According to DFT (r2SCAN), Pd5Pt5Cu2 (C2/m) has an unscreened Drude plasma energy of 4.73 eV, a smallest eigenvalue of the unscreened plasma frequency tensor of 3.92 eV, a −ε′/ε″ (633 nm) of 0.95, a solar absorptance αs (opaque) of 24 %, a T_vis of a 10 nm film of 21 % and a hyperbolic bandwidth of 0.00 eV.
At the DFT-LDA level, a (100)-oriented Ni3Sb surface (I4/mmm) (film 9.2 angstroms in thickness) (remark: doubtful: it includes the strain energy of another functional's geometry) shows a γ_surf of 2.15 J/m².
At the r2SCAN+rVV10 level, chalcopyrite CdSiSb2 (at T = 600 K) shows a cutoff frequency for 50% of the phonon heat transport of 26 cm^-1 and a cutoff frequency for 90% of the phonon heat transport of 91 cm^-1.
At the r2SCAN+rVV10 level, KPbPu2Br8 (P2/m) shows a Pu-projected spin moment magnitude from a calculation with spin-orbit coupling of 5.02 Bohr magnetons and a net μ_spin (SOC) of 10.70 μB per formula unit.
At the DFT (PBEsol) level, MoSi4C5 (R3m) shows a V/N of 10.8 Å³ per atom.
According to DFT (r2SCAN), MgAgAu4Al2 (R-3m) has a bulk modulus B of 125 GPa.
At the DFT (r2SCAN) level, YInPbCl6 (P312) shows a V/N of 33.4 Å³ per atom.
At the r2SCAN+rVV10 with HSE06 band edges level, a hexagonal Pd2Ge(10-11) contact to tetragonal HgCdTe2(001) [zincblende (100)] (remark: this method failed a lab check: a barrier's change between two metals on one substrate) shows a Schottky barrier to the conduction band of -0.22 eV and a Schottky barrier to the valence band of 0.65 eV.
At the r2SCAN+U+rVV10 level, a neutral vacancy on the Te sublattice (VTe) in CoMoTeO6 (P21212) (Te-rich) shows a formation energy without structural relaxation of 9.35 eV and a change in net magnetic moment of 2 Bohr magnetons.
At the r2SCAN+rVV10 level, a (10-1)-oriented Pr3Bi2Te surface (C2/c) shows a γ_surf of 0.62 J/m².
According to HSE06+BSE, CsBrF2 (R-3m) (-0.75% isotropic strain within the (0001) plane) has a binding energy of the first direct exciton of 3.057 eV and an excitation energy of the lowest-lying bright excitonic state of 3.599 eV.
At the hybrid DFT (HSE06) level, Na2CrZrSe4 (P2/m) shows a calculated single-spin-channel band gap of 1.56 eV.